DFT results

YOF (Pnma), O vacancy, in the growth that favours it most | r2SCAN with HSE06 band edges | formation energy with Fermi level in mid gap -0.64 eV
BaLa2In2O7 (P42/mnm), Zr on La's site, in the growth that favours it most | r2SCAN with HSE06 band edges | formation energy with Fermi level in mid gap 1.12 eV
w-boron nitride, Li interstitial (Liᵢ), at the chemical potential limit most favorable to the defect | r2SCAN with HSE06 band edges | formation energy with Fermi level in mid gap 4.80 eV
HgZn3Se4 (Pmn21), Li on Hg's site, in the growth that favours it most | r2SCAN+rVV10 with HSE06 band edges | formation energy with Fermi level in mid gap 0.02 eV
Zn₃BeS₄ (#121), S vacancy (VS), at the chemical potential limit most favorable to the defect | r2SCAN with HSE06 band edges (remark: further charges may be stable) | formation energy with Fermi level in mid gap 1.85 eV
SrLaAsSe (#160), Se vacancy (VSe), at the chemical potential limit most favorable to the defect | r2SCAN+rVV10 with HSE06 band edges (remark: further charges may be stable) | formation energy with Fermi level in mid gap -0.31 eV
CsSi(P₂O₇)F (#4), As-on-Si substitution (AsSi), at the chemical potential limit most favorable to the defect | r2SCAN with HSE06 band edges (remark: further charges may be stable) | formation energy with Fermi level in mid gap 0.68 eV
Cs₂PtC₂ (#164), C vacancy (VC), at the chemical potential limit most favorable to the defect | r2SCAN with HSE06 band edges | formation energy with Fermi level in mid gap 2.73 eV
Bi₂Ge₃O₉ (#176), H interstitial (Hᵢ), at the chemical potential limit most favorable to the defect | r2SCAN with HSE06 band edges | formation energy with Fermi level in mid gap 0.60 eV
DyPS₄ (#142), Y-on-Dy substitution (YDy), 8b position, fractional coordinates 0, 0.25, 0.12, optimal growth conditions for forming the defect | r2SCAN with HSE06 band edges | formation energy with Fermi level in mid gap -0.06 eV
BaSb₂Se₄ (#14), K-on-Ba substitution (KBa), 4e (0.16, 0.19, 0.11), under optimal growth conditions for forming this defect | r2SCAN+rVV10 with HSE06 band edges (remark: further charges may be stable) | formation energy with Fermi level in mid gap -0.40 eV
chalcopyrite zinc tin nitride, Sn vacancy (VSn), in equilibrium with the host's decomposition products | r2SCAN with HSE06 band edges (remark: further charges may be stable) | formation energy with Fermi level in mid gap 4.38 eV